Computed values

formula  space group  system  method  remark  work function [eV]
AgMnSe$_2$  R3m  (11$\bar{2}$0) face, film 3.7 angstroms in thickness  DFT (LDA)  not the ground state  4.98
CNb$_3$Si$_3$W$_2$  P4/mmm  (001) face  r²SCAN+rVV10  -  4.60
AlN$_2$Ti$_3$  P6$_3$/mmc  (0001) face, Ti termination above N  DFT (r2SCAN)  -  4.81
Nd$_3$S$_4$  I$\bar{4}$3d  (100) face, Nd termination above 2 S  DFT (r2SCAN)  -  2.38
IrNiO$_4$  Cmmm  (110) face, Ni termination above O  DFT (r2SCAN)  -  4.00
Hf2CuAs  P21/m  (012) surface  DFT (r2SCAN)  -  3.95
ErTi$_2$Fe$_9$  R$\bar{3}$m  (10$\bar{1}$1) face  DFT (r2SCAN)  -  3.49
HfAs2  Pnma  (210) surface, ending in Hf over As  DFT (r2SCAN)  -  4.60
AgGa$_2$Sc$_2$  C2/m  (010) face, film 4.2 angstroms in thickness  rMS-RPBEl  -  3.69
Sc2SbS  Pnma  (101) surface  DFT (r2SCAN)  -  3.70
V$_3$O$_7$ (trivanadium heptoxide)  P4/nmm  (110) face  DFT (r2SCAN)  -  5.39
BiNiSe  P2$_1$3  (110) face, BiNiSe termination above Ni  DFT (r2SCAN)  -  4.75
C15 Ir$_2$Y  Fd$\bar{3}$m  (100) face, Y termination above 2 Ir  DFT (r2SCAN)  -  3.17
IrHgIn3  Pm-3m  (211) surface  DFT (r2SCAN)  -  4.09
LaS$_6$Sn$_3$  P2$_1$/m  (10$\bar{1}$) face, 2 S termination above Sn  r²SCAN+rVV10  -  5.00
Hf3Zr3In2  Pmmm  (100) surface, ending in HfZr3 over Hf2In2  DFT (r2SCAN)  -  3.97
CSiV$_3$  Pnma  (001) face, film 22.2 angstroms in thickness  DFT (PBEsol)  -  4.30
CdGe$_2$Y$_2$  P4/mbm  (100) face, a half layer of Cd termination above Ge  DFT (r2SCAN)  -  4.01
B$_4$CrGd  Pbam  (211) face  r²SCAN+rVV10  -  4.01
CaZr3N4  I4/mmm  (100) surface  r²SCAN+rVV10  -  1.89
CaIn$_4$Pd  Cmcm  (100) face  DFT (r2SCAN)  -  4.06
TaSn  -  (001) film, about 11 Å thick, with Pb for the outermost Sn  DFT (PBEsol)  -  4.03
ZnSb2  I41/amd  (101) surface  DFT (r2SCAN)  -  4.70
Ga$_2$Mn$_2$Se$_5$  -  2D sheet, two stacked monolayers, same orientation, selenium above deeper-lying selenium  rVV10  -  4.25
NbV$_2$  P6$_3$/mmc  (10$\bar{1}$0) face, film 8.7 angstroms in thickness  hybrid DFT (HSE06)  -  3.88
SrLaPt2  Amm2  (100) surface, ending in LaPt over SrPt  DFT (r2SCAN)  -  3.14
Pt$_3$Ti$_5$  P6$_3$/mcm  (0001) face  DFT (r2SCAN)  -  3.81
MgSc2Pd4Sn  R-3m  (11-20) surface, 11.4 Å film  vdW-DF2  -  4.24
Ag$_3$AuBa$_3$  -  slab model of the (100) surface, ~11 Å thick, indexed on the ordered crystal's axes  DFT (PBEsol)  -  2.45
N$_4$YZr$_4$  I4/m  (110) face, Y termination above ZrN  DFT (r2SCAN)  -  2.67
Pd$_2$Si$_2$Y  I4/mmm  (100) face, film 10.2 angstroms in thickness  r²SCAN+SOC  -  4.34
CoO$_2$ (cobalt dioxide)  -  2D sheet  DFT (PBEsol)  -  7.55